DFT results

HfRuB4 [Cmmm], recoil-free γ-ray resonance absorption by ruthenium-99 by r²SCAN => Ru IS vs. Ru metal -0.27 mm/s, e²qQ for Ru 0.07 mm/s, EFG tensor eigenvalue Vzz for Ru 0.88 ×10²¹ V/m², EFG asymmetry parameter η at the Ru site 0.61
PuRu2SiC [Cmcm], recoil-free γ-ray resonance absorption by ruthenium-99 by r²SCAN => Ru IS vs. Ru metal -0.10 mm/s, e²qQ for Ru -0.48 mm/s, EFG tensor eigenvalue Vzz for Ru -6.18 ×10²¹ V/m²
V2RuGe [P2_1/m], recoil-free γ-ray resonance absorption by ruthenium-99 by r²SCAN => Ru IS vs. Ru metal -0.26 mm/s, e²qQ for Ru -0.44 mm/s, EFG tensor eigenvalue Vzz for Ru -5.64 ×10²¹ V/m², EFG asymmetry parameter η at the Ru site 0.69
TiFeRuGa [I-4m2], recoil-free γ-ray resonance absorption by ruthenium-99 by r²SCAN => Ru IS vs. Ru metal -0.25 mm/s, e²qQ for Ru 0.05 mm/s, EFG tensor eigenvalue Vzz for Ru 0.68 ×10²¹ V/m², EFG asymmetry parameter η at the Ru site 0.00
LaRu2AsN [Cmcm], recoil-free γ-ray resonance absorption by ruthenium-99 by r²SCAN => Ru IS vs. Ru metal -0.45 mm/s, e²qQ for Ru 0.26 mm/s, EFG tensor eigenvalue Vzz for Ru 3.36 ×10²¹ V/m², EFG asymmetry parameter η at the Ru site 0.16
La2RuAl3 [P63/mmc], 99Ru Mössbauer spectrum by r²SCAN => Ru IS vs. Ru metal -0.30 mm/s, e²qQ for Ru 0.22 mm/s, EFG tensor eigenvalue Vzz for Ru 2.84 ×10²¹ V/m², EFG asymmetry parameter η at the Ru site 0.00